crystal & symmetry & theory & result \\
\hline
K$_{2}$PdSe$_{10}$ & Pbam & DFT (PBE) & volume of the unit cell 1654 Å³; number of atoms in the cell 52 \\
NaLi2Bi & Fm-3m & HSEsol & unit cell volume 327.0 Å³; number of formula units Z 4; volume per atom 20.44 Å³ \\
TiGeSi & F222 & SevenNet-l3i5 (machine-learned potential) & conventional cell volume (Z = 8) 360.9 Å³ \\
HfTi2Au9 & P-3m1 & r2SCAN meta-GGA & unit cell volume (12 atoms) 214.6 Å³ \\